Computed values

Q: What does LDA give for Au₄In₃Sn₂Sb [P3m1] (remark: doubtful: it includes the strain energy of another functional's geometry)?
A: The energy of formation is -0.20 eV/atom.

Task: estimate the r2SCAN result for TaMoNi₆ [Pmm2].
Answer: volume 11.7 Å³/atom

Q: What does HSE06 give for a Ge_{In} center in Mg₂Ni₃In₃ [P6₃/mcm] (site fraction 1/12)?
A: The density of states within about 0.4 eV of the Fermi level is 0.261 states/eV per atom.

Task: estimate the HSE06+D3 result for BaCoF₄ [Cmc2₁].
Answer: calculated least direct gap 5.13 eV

Q: What does r2SCAN give for ScCu4Hg [F-43m] (remark: not an altermagnet)?
A: The spin polarisation of a current along its best direction is 0.00 %, the largest altermagnetic splitting is 0.00 eV and the mean altermagnetic splitting is 0.000 eV.

Q: What does r2SCAN+D3(BJ) give for CaHOAt [C2/m]?
A: The static permittivity is 8.0.

Task: estimate the r2SCAN result for PtCuZn₆ [R-3m].
Answer: width of hyperbolic range 0.00 eV and mean interband ε2 from 800 to 2500 nm 19

Task: estimate the PBEsol result for SmCsSe₂ [R-3m].
Answer: bulk modulus 33 GPa

Q: What does HSE06 give for a N_{O}-S_{O} pair in m-hafnium(IV) oxide (remark: N_O–S_O(+5) may not be converged; the host may rearrange around N_O(+3); a level of N_O–S_O may be missing)?
A: The binding energy (positive if they attract) (N_O(+3) + S_O(+2) → N_O–S_O(+5)) is 2.09 eV.

Q: What does r2SCAN give for CaSc₅ [Cm]?
A: The bulk modulus is 46 GPa.

As measured, SiC (F-43m) has a bulk modulus of 220 GPa (β).
Task: estimate the r2SCAN result for 3C-carborundum [F-43m].
Answer: bulk modulus 227 GPa

Task: estimate the HSE06 + SOC result for holes in C₆H₆CdINO₃ [P-1] (remark: The holes are so heavy that they may hop rather than move in bands, which the calculation assumes).
Answer: Seebeck coefficient at 300 K (doping 1e+18 per cm³) 720 μV/K, Seebeck coefficient at 300 K (doping 1e+19 per cm³) 522 μV/K, Seebeck coefficient at 300 K (doping 1e+20 per cm³) 322 μV/K and Seebeck coefficient at 300 K (doping 1e+21 per cm³) 108 μV/K

Q: What does r2SCAN give for Gd₂Pd₂O₇ [Imma]?
A: The net moment is 0.00 μB/atom.

In experiments on FeSb2O4 (P42/mbc), the ordered moment is 3.8 μB (for Fe, 4.2 K).
Q: What does revPBE+D3 give for schafarzikite (FeSb₂O₄) (remark: D3 may have made this false)?
A: The spin moment of Fe is 3.37 μB.

Q: What does r2SCAN+D3(BJ) give for TaMo₃Se₇Te [P3m1] (4.5 GPa) (remark: without LO-TO splitting)?
A: The top optical phonon is 353 cm-1.

Q: What does SevenNet-0 (machine-learned potential) give for LuRu₂GeSi [I4mm]?
A: The bulk modulus is 147 GPa.